Calculated properties

With r²SCAN+rVV10 with HSE06 band edges, we obtain for a vacant Sb site (VSb) in Al₂BiSb (aluminum bismuth antimonide) in I-42d a no. of unpaired e⁻ (charge +1) of 0.00, a no. of unpaired e⁻ (charge -1) of 0.00, a no. of unpaired e⁻ (charge -2) of 1 and a no. of unpaired e⁻ (charge -3) of 0.00.